First-principles data

trigonal AlCo8Zr3 [P3m1] by r²SCAN -> total magnetic moment per atom 0.0 μB/atom
cubic KSbTe2 [Fd-3m] by r²SCAN -> total magnetic moment per atom 0.0 μB/atom
monoclinic Sc15GdO24 [Pm] by r²SCAN (remark: the magnetic order is undecided) -> total magnetic moment per atom 0.2 μB/atom
trigonal VZnInF6(11-20) [P312], slab thickness = 10.7 Å by HSE -> total magnetic moment per atom 0.2 μB/atom
orthorhombic UZnCsTe3 [Cmcm] by r²SCAN+rVV10 -> total magnetic moment per atom 0.5 μB/atom
monoclinic MnCoCa3O6 [C2/c] by r²SCAN+U -> total magnetic moment per atom 0.0 μB/atom
BeGa2GeN4 [Pmn21] by r²SCAN -> total magnetic moment per atom 0.0 μB/atom
Co3C2 [P63/mmc] by r²SCAN (remark: the magnetic order is undecided) -> total magnetic moment per atom 0.0 μB/atom
tetragonal Cd3RuFe2 [P4/mmm] by AM05 -> total magnetic moment per atom 1.0 μB/atom
cubic AuCr2Se4 [Fd-3m] by WC -> total magnetic moment per atom 0.8 μB/atom
orthorhombic RhRuFe6 [Pmma] by r²SCAN (remark: the magnetic order is undecided) -> total magnetic moment per atom 2.2 μB/atom
tetragonal SnNi2Co [P4/mmm] by v2-sregTM -> total magnetic moment per atom 0.3 μB/atom
Hg5Se4S [R3m] by r²SCAN+rVV10 -> total magnetic moment per atom 0.0 μB/atom
trigonal FeMn2Ba3O9 [P3m1] by BEEF-vdW -> total magnetic moment per atom 0.3 μB/atom
trigonal IrRuMoO6 [P3m1], -3.6% biaxial strain in (0001), no Poisson relaxation by DFT-LDA -> total magnetic moment per atom 0.2 μB/atom
BaCu2VO5 [P212121] by r²SCAN -> total magnetic moment per atom 0.0 μB/atom